- Sc2PtRh7In6 (space group Pm): GGA-PBEsol energy of mixing from ScRh4In3 and ScPt4In3 in the R-3m structure 4.198 meV/atom